DFT results

## CaAs2O6 (P-31m), N-for-O substitution (N_O)
r2SCAN with HSE06 band edges results
emission FWHM at 300 K for hole capture in charge state -1: 0.73 eV